First-principles data

formula & space group & theory & result \\
\hline
AgAlCl5 & C2/m & r2SCAN+rVV10 & unit cell volume 744.8 Å³; number of atoms in the cell 28; volume per atom 26.60 Å³ \\
AuTaWTe5 & P1, no. 1 & r2SCAN+rVV10 & unit cell volume 2374 Å³; number of formula units Z 10 \\
LuMgAlO4 & Pnma & DFT-r2SCAN & volume of the unit cell 276.1 Å³; number of atoms in the cell 28 \\
W2MoVS8 & Pmm2, no. 25 & GFN1-xTB (tight binding) & unit cell volume (12 atoms) 200.2 Å³; volume per atom 16.68 Å³ \\
MnIrAl & P4/mmm, no. 123 & DFT-r2SCAN & conventional cell volume 166.8 Å³; number of formula units Z 4 \\
caesium perchlorate (CsClO4) & P4/n, no. 85 & DFT-r2SCAN & volume of the unit cell (Z = 2) 218.6 Å³ \\
La5AlO9 & R3, no. 146 & MACE-MPA-0 (machine-learned potential) & conventional cell volume (hexagonal axes, Z = 3) 721.2 Å³ \\
Li2CdSiS2Se2 & Fmm2 & OFR2 & cell volume V 692.9 Å³; number of atoms in the cell 32 \\